Calculated properties

Within r²SCAN+rVV10 and r²SCAN, Ba2YGaS5 (Cmc21) is found to have an electron Fröhlich parameter α_e of 1.53, an E_b (electron polaron) of 48 meV, an e⁻ polaron eff. mass of 0.48 mₑ, a valence-band Fröhlich constant of 2.47, a polaron binding energy for holes of 80 meV and a h⁺ polaron eff. mass of 1.8 mₑ.